First-principles data

| Crystal | Symmetry | Theory | Electron DOS effective mass [m₀] | Conduction-band effective DOS at 300 K [per cm³] | E_CB2 − E_CB1 [eV] | Hole eff. mass [m₀] | Valence-band density-of-states effective mass [m₀] | VB effective density of states at 300 K [per cm³] |
|---|---|---|---|---|---|---|---|---|
| C8H5NO4 | Pna21 | r2SCAN+rVV10 | 8.5 | 6.2e+20 | 0.00 | 20 | 19 | 2.1e+21 |